Within r2SCAN+U+rVV10, TiVO4(OH) [No. 2] is found to have a M_tot of 0.00 μB per formula unit. Within r2SCAN+rVV10, NaIrS2 [No. 166] is found to have a M_tot of 0.00 μB per formula unit.